First-principles data

| Formula | Case | Method | Remark | (+/0) thermodynamic transition level above the valence band edge [eV] |
|---|---|---|---|---|
| ferroelectric orthorhombic HfO₂ | lanthanum substitutional on hafnium | PBE0 | the host may rearrange around La_Hf(+1) | 0.97 |